ZnCd3Hg6S4Te6 (Pm) by DFT (PBEsol) => unit cell volume 597.6 Å³, number of formula units Z 1, volume per atom 29.88 Å³
Ca2HfSiO6 (P21/c) by DFT (r2SCAN) => conventional cell volume (20 atoms) 218.0 Å³
Hf2MnNi (P4/mmm) by DFT (PBE) => unit cell volume (Z = 1) 63.68 Å³
Li2ScAg11B4 (P-3m1) by DFT (PBEsol) => cell volume (18 atoms) 257.9 Å³, volume per atom 14.33 Å³
MgAg2SiTe4 (Ama2) by DFT (PBEsol) => volume of the unit cell (Z = 4) 977.5 Å³, volume per atom 30.55 Å³
SnTe2 (I-42d) by DFT (PBEsol) => cell volume V (Z = 4) 430.9 Å³
CuS2C2O6Cl6 (P-1) by r2SCAN+D3(BJ) => cell volume (17 atoms) 278.6 Å³
SiO2 (P1) by SevenNet-0+D3(BJ) (machine-learned potential) => unit cell volume 206.0 Å³, number of atoms in the cell 12
TaPtSi2 (Pmn21) by DFT (PBEsol) => cell volume V 124.5 Å³, number of formula units Z 2
NiRhZnGa (Pmmm) by DFT (r2SCAN) => unit-cell volume 50.68 Å³, number of formula units Z 1
CuGaC4N4 (P-43m) by LAK => conventional cell volume (10 atoms) 201.8 Å³
BiCrO3 (R3c) by DFT (r2SCAN) => unit cell volume (hexagonal axes, 30 atoms) 357.3 Å³
ScTaO4 (P21) by SevenNet-0 (machine-learned potential) => unit cell volume 133.9 Å³, number of formula units Z 2, volume per atom 11.16 Å³
KGeO2H (Cmcm) by SevenNet-0 (machine-learned potential) => unit cell volume 491.3 Å³, number of atoms in the cell 20, volume per atom 24.57 Å³
BaSnTeO6 (P312) by DFT (r2SCAN) => cell volume (Z = 1) 143.3 Å³
bcc Ba by PET-MAD-S 1.6 (machine-learned potential) => volume of the conventional unit cell (2 atoms) 125.9 Å³